Crystal, Space group, System, experiment, Functional, Remark, Result
BiSb₇Te₁₂, #12, "Te_Sb, 4i site, fractional coordinates 0.39, 0, 0.19, growth regime where this defect forms most readily", -, r²SCAN+rVV10 with HSE06 band edges, further charges may be stable, formation energy for EF in the middle of the band gap 0.67 eV
beta-cadmium indium selenide, #82, -, -, r²SCAN+rVV10, -, Vzz at the Cd nucleus -0.135 ×10²¹ V/m²; η of the EFG at Cd 0.00; Vzz at the Se nucleus -15.0 ×10²¹ V/m²; η of the EFG at Se 0.60
SrCa5O6, C2/m, "O vacancy, site 8j at 0.24 0.33 0.75", -, r²SCAN with HSE06 band edges, further charges may be stable, double donor level (2+/+) above Ev 2.26 eV; double donor level (2+/+) below Ec 2.94 eV; donor level (+/0) above Ev 3.98 eV; donor ionization energy (+/0) 1.21 eV
Ga₁₁BiBa₂O₂₀, #8, -, -, r²SCAN shifted to the HSE06 gap, -, "energy at which direct absorption first reaches 1 per micrometre 5.01 eV; calculated absorption onset energy minus bandgap 0.07 eV; energy at which direct absorption first reaches 10 per micrometre 5.29 eV; linear absorption coefficient (direct transitions, 589 nm) 0.00 per μm; theoretical maximum power conversion efficiency of a 0.5 μm thick solar cell from direct absorption 0.0 %"
Fe₃CrSn₂P₆O₂₄, #146, -, -, r²SCAN+U, -, formation energy relative to the convex hull 88 meV/atom; ρ 3.74 g/cm³; E_form (SOC) -2.188 eV per atom
ZnCdS₂, #33, In_Cd, -, DD-RSH-CAM, further charges may be stable, transition level (+/-) above Ev 3.28 eV; transition level (+/-) below Ec 0.05 eV
Cu2HgSiTe3S, Cm, "Si vacancy, in the growth that favours it most", -, r²SCAN+rVV10 with HSE06 band edges, -, defect formation energy at the valence band maximum (q = +2) 1.84 eV; defect formation energy at the valence band maximum (q = +1) 2.25 eV; defect formation energy at the valence band maximum (q = 0) 1.91 eV; defect formation energy at the valence band maximum (q = -1) 2.58 eV; defect formation energy at the valence band maximum (q = -3) 3.58 eV; defect formation energy at the valence band maximum (q = -4) 4.92 eV
Rh₆CaSi₃As, #187, -, -, r2SCAN, -, interband part of Im ε(ω) at a photon energy of 0.5 eV 18; interband part of Im ε(ω) at a photon energy of 0.75 eV 43; interband part of Im ε(ω) at a photon energy of 1 eV 28; interband part of Im ε(ω) at a photon energy of 1.25 eV 22; interband part of Im ε(ω) at a photon energy of 1.5 eV 25; interband part of Im ε(ω) at a photon energy of 2 eV 24
InSc₃S, #221, -, -, r2SCAN, -, a 4.805 Å; ρ 4.218 g/cm³; average nearest-neighbor distance 2.601 Å
COSe, #160, -, -, HSE06+BSE, -, ground-state direct-exciton binding energy 3.764 eV; energy of the first bright exciton 4.027 eV
InAl4N5, I-4, -, -, r2SCAN, -, heat of formation -1.28 eV per atom
barium nonahydridorhenate (BaReH₉), #194, -, density = 4.86 g/cm³, r2SCAN, -, formation energy relative to the convex hull 0.0 meV/atom; cohesive energy per atom 3.13 eV per atom; ρ 4.88 g/cm³; E_form (SOC) -0.341 eV per atom
Cs3MgF5, I4/mcm, -, -, r2SCAN, -, per-atom electron population of the occupied Cs(5p) states 5.9; Cs 5p-band center vs. VBM (occupied states) -5.61 eV; per-atom electron population of the occupied F(2p) states 5.8; F 2p-band center vs. VBM (occupied states) -1.71 eV
In₃AgSe₅, #1, conduction-band electrons, -, r²SCAN with spin–orbit coupling, -, Seebeck coefficient at 900 K and a carrier concentration of 1e+18 cm⁻³ -374 μV K⁻¹; Seebeck coefficient at 900 K and a carrier concentration of 1e+19 cm⁻³ -196 μV K⁻¹; Seebeck coefficient at 900 K and a carrier concentration of 1e+20 cm⁻³ -72 μV K⁻¹
Hf6W3PdAu2, Cmmm, -, -, PET-MAD-S 1.6 (machine-learned potential), -, bulk modulus K 143 GPa
Pd₉Ni₈W₇, #47, -, -, r2SCAN, -, shear elastic modulus 101 GPa; modulus of elasticity 267 GPa
FePt2O6, P-31m, -, -, r2SCAN, -, electronic DOS at the Fermi energy 0.43 per eV per atom
MgSr₂BaSe₄, #63, -, -, r²SCAN+rVV10, -, B/G 2.10; longitudinal sound velocity 3.94 km s⁻¹; speed of sound (transverse waves) 2.13 km s⁻¹; average speed of sound 2.37 km s⁻¹; θ_Debye 226 K; minimum phonon thermal conductivity 0.47 W/m-K
Ga₂BaTe₄, #125, -, -, PBEsol+D3(BJ), -, calculated band-gap energy 0.57 eV
AlTlPAs, #160, -, -, SG4, -, calculated Eg (direct) 0.208 eV
LiBiF4, I41/a, -, -, "r²SCAN+rVV10, Reuss's bound at 300 K", -, r2SCAN-calculated K_Reuss at 300 K 74.6 GPa
Ga₅IrNi₄, #123, -, -, r2SCAN, -, electronic DOS at the Fermi energy 0.38 per eV per atom
Mn2CrSe4, P-42m, on the lattice of Cu2CrSe4, -, M06-SX, doubtful, calculated band-gap energy 0.00 eV
S₀.₄₃Si₀.₃₁Se₀.₂₆ glass, -, -, -, r²SCAN with HSE06's shift, a learned potential made the glass, real part of the refractive index at 1550 nm 1.956